Calculations on PdCuAg (Cmcm) with DFT-r2SCAN yield a V_zz at the Pd nucleus of -2.80 ×10²¹ V/m², a η_Q(Pd) of 0.03, an absolute value of the nuclear quadrupole coupling constant of palladium of 44.6 MHz, a highest Pd NQR frequency of 13.4 MHz, a V_zz at the Cu nucleus of 1.53 ×10²¹ V/m² and a η_Q(Cu) of 0.08.
Calculations on ordered Mg0.875Cd0.0625Zn0.0625O (P4/mmm) with DFT-r2SCAN yield a V_zz at the Cd nucleus of -7.54 ×10²¹ V/m², a η_Q(Cd) of 0.00, a V_zz at the Zn nucleus of 0.52 ×10²¹ V/m², a η_Q(Zn) of 0.00, an absolute value of the nuclear quadrupole coupling constant of zinc of 1.52 MHz and a highest Zn NQR frequency of 0.457 MHz.
Calculations on C22H16Cl2N6O4 (P-1) with r2SCAN+rVV10 yield a V_zz at the Cl nucleus of 36.6 ×10²¹ V/m², a η_Q(Cl) of 0.14, an absolute value of the nuclear quadrupole coupling constant of chlorine of 72.4 MHz and a highest Cl NQR frequency of 36.3 MHz.
Calculations on La2Zn5Ga3 (Ibam) with DFT-r2SCAN yield a V_zz at the La nucleus of 6.17 ×10²¹ V/m², a η_Q(La) of 0.02, an absolute value of the nuclear quadrupole coupling constant of lanthanum of 30.7 MHz and a highest La NQR frequency of 6.59 MHz.
With DFT-r2SCAN, we obtain for Sc4Ru2ZnSn (R-3m) a V_zz at the Ru nucleus of -0.60 ×10²¹ V/m², a η_Q(Ru) of 0.00, an absolute value of the nuclear quadrupole coupling constant of ruthenium of 6.63 MHz, a highest Ru NQR frequency of 1.99 MHz, a V_zz at the Zn nucleus of 0.17 ×10²¹ V/m² and a η_Q(Zn) of 0.00.
Calculations on CoRh2Ir8 (C2/m) with DFT-r2SCAN yield a V_zz at the Co nucleus of -0.97 ×10²¹ V/m², a η_Q(Co) of 0.14, an absolute value of the nuclear quadrupole coupling constant of cobalt of 9.82 MHz, a highest Co NQR frequency of 2.10 MHz, a V_zz at the Rh nucleus of -0.44 ×10²¹ V/m² and a η_Q(Rh) of 0.66.
Calculations on CuGaTeSe (Cc) with r2SCAN+rVV10 yield a V_zz at the Cu nucleus of 1.10 ×10²¹ V/m², a η_Q(Cu) of 0.69, an absolute value of the nuclear quadrupole coupling constant of copper of 5.83 MHz, a highest Cu NQR frequency of 3.14 MHz, a V_zz at the Ga nucleus of -0.39 ×10²¹ V/m² and a η_Q(Ga) of 0.57.
With DFT-r2SCAN, we obtain for NbPd6Ag (P4/mmm) a V_zz at the Nb nucleus of -1.36 ×10²¹ V/m², a η_Q(Nb) of 0.00, an absolute value of the nuclear quadrupole coupling constant of niobium of 10.5 MHz, a highest Nb NQR frequency of 1.75 MHz, a V_zz at the Ag nucleus of 1.83 ×10²¹ V/m² and a η_Q(Ag) of 0.00.
With DFT-r2SCAN, we obtain for Y12Co6Pd (Im-3) a V_zz at the Y nucleus of -4.95 ×10²¹ V/m², a η_Q(Y) of 0.12, a V_zz at the Co nucleus of 5.38 ×10²¹ V/m², a η_Q(Co) of 0.63, an absolute value of the nuclear quadrupole coupling constant of cobalt of 54.6 MHz and a highest Co NQR frequency of 11.2 MHz.
Calculations on KNaAgPS4 (I-4) with DFT-r2SCAN yield a V_zz at the K nucleus of -0.57 ×10²¹ V/m², a η_Q(K) of 0.00, an absolute value of the nuclear quadrupole coupling constant of potassium of 0.834 MHz, a highest K NQR frequency of 0.417 MHz, a V_zz at the Na nucleus of 1.27 ×10²¹ V/m² and a η_Q(Na) of 0.00.
Calculations on TlCuSb2S4 (Cmcm) with DFT-r2SCAN yield a V_zz at the Tl nucleus of 6.34 ×10²¹ V/m², a η_Q(Tl) of 0.44, a V_zz at the Cu nucleus of -4.98 ×10²¹ V/m², a η_Q(Cu) of 0.61, an absolute value of the nuclear quadrupole coupling constant of copper of 26.5 MHz and a highest Cu NQR frequency of 14.1 MHz.
Calculations on C32H16F12N6O4S8Zn (P-1) with r2SCAN+rVV10 yield a V_zz at the Zn nucleus of 2.79 ×10²¹ V/m², a η_Q(Zn) of 0.34, an absolute value of the nuclear quadrupole coupling constant of zinc of 8.22 MHz and a highest Zn NQR frequency of 2.41 MHz.
Calculations on ordered ScHf1.5Ti0.5N3 (C2/m) with DFT-r2SCAN yield a V_zz at the Sc nucleus of 0.15 ×10²¹ V/m², a η_Q(Sc) of 0.64, an absolute value of the nuclear quadrupole coupling constant of scandium of 0.818 MHz, a highest Sc NQR frequency of 0.168 MHz, a V_zz at the Ti nucleus of -0.49 ×10²¹ V/m² and a η_Q(Ti) of 0.01.
Calculations on Pb2CoTeO6 (R-3) with r2SCAN+U yield a V_zz at the Te nucleus of 0.191 ×10²¹ V/m², a η_Q(Te) of 0.72, a V_zz at the O nucleus of 11.2 ×10²¹ V/m², a η_Q(O) of 0.03, an absolute value of the nuclear quadrupole coupling constant of oxygen of 6.92 MHz and a highest O NQR frequency of 2.08 MHz.
Calculations on Ca2Mn(PO4)2·2H2O (P-1) with r2SCAN+U yield a V_zz at the Ca nucleus of 1.74 ×10²¹ V/m², a η_Q(Ca) of 0.42, an absolute value of the nuclear quadrupole coupling constant of calcium of 1.71 MHz, a highest Ca NQR frequency of 0.360 MHz, a V_zz at the Mn nucleus of -2.57 ×10²¹ V/m² and a η_Q(Mn) of 0.96.
With DFT-r2SCAN, we obtain for Sc4InSnN2 (P-6m2) a V_zz at the N nucleus of 0.25 ×10²¹ V/m², a η_Q(N) of 0.00, an absolute value of the nuclear quadrupole coupling constant of nitrogen of 0.122 MHz and a highest N NQR frequency of 0.091 MHz.
Calculations on ScCrMn (I2_12_12_1) with DFT-r2SCAN yield a V_zz at the Sc nucleus of 1.46 ×10²¹ V/m², a η_Q(Sc) of 0.75, an absolute value of the nuclear quadrupole coupling constant of scandium of 7.77 MHz, a highest Sc NQR frequency of 1.57 MHz, a V_zz at the Cr nucleus of -1.72 ×10²¹ V/m² and a η_Q(Cr) of 0.89.
Calculations on CaFe3O5 (Cmcm) with r2SCAN+U yield a V_zz at the Ca nucleus of 2.64 ×10²¹ V/m², a η_Q(Ca) of 0.14, an absolute value of the nuclear quadrupole coupling constant of calcium of 2.60 MHz and a highest Ca NQR frequency of 0.556 MHz.
Calculations on CaNi4SbP2 (P4/mmm) with DFT-r2SCAN yield a V_zz at the Ca nucleus of -0.99 ×10²¹ V/m², a η_Q(Ca) of 0.00, an absolute value of the nuclear quadrupole coupling constant of calcium of 0.972 MHz, a highest Ca NQR frequency of 0.208 MHz, a V_zz at the Ni nucleus of -2.80 ×10²¹ V/m² and a η_Q(Ni) of 0.17.
With DFT-r2SCAN, we obtain for Sr2IrIn8 (P4/mmm) a V_zz at the Sr nucleus of 0.61 ×10²¹ V/m², a η_Q(Sr) of 0.00, an absolute value of the nuclear quadrupole coupling constant of strontium of 4.52 MHz and a highest Sr NQR frequency of 0.754 MHz.
Calculations on RbEuPS4 (P2_1/m) with r2SCAN+rVV10 yield a V_zz at the Rb nucleus of 2.76 ×10²¹ V/m², a η_Q(Rb) of 0.92, an absolute value of the nuclear quadrupole coupling constant of rubidium of 8.92 MHz, a highest Rb NQR frequency of 5.04 MHz, a V_zz at the Eu nucleus of -9.02 ×10²¹ V/m² and a η_Q(Eu) of 0.41.
Calculations on Na3CeY3Se8 (R-3m) with r2SCAN+rVV10 yield a V_zz at the Na nucleus of -0.082 ×10²¹ V/m², a η_Q(Na) of 0.25, an absolute value of the nuclear quadrupole coupling constant of sodium of 0.207 MHz, a highest Na NQR frequency of 0.105 MHz, a V_zz at the Ce nucleus of 5.15 ×10²¹ V/m² and a η_Q(Ce) of 0.00.
With DFT-r2SCAN, we obtain for Ba3SrPa2O9 (C2) a V_zz at the Sr nucleus of -3.84 ×10²¹ V/m², a η_Q(Sr) of 0.78, an absolute value of the nuclear quadrupole coupling constant of strontium of 28.3 MHz, a highest Sr NQR frequency of 4.48 MHz, a V_zz at the Pa nucleus of 13.7 ×10²¹ V/m² and a η_Q(Pa) of 0.85.
With DFT-r2SCAN, we obtain for CmZnPO (R-3m) a V_zz at the Zn nucleus of 2.86 ×10²¹ V/m², a η_Q(Zn) of 0.01, an absolute value of the nuclear quadrupole coupling constant of zinc of 8.43 MHz, a highest Zn NQR frequency of 2.53 MHz, a V_zz at the P nucleus of 0.133 ×10²¹ V/m² and a η_Q(P) of 0.30.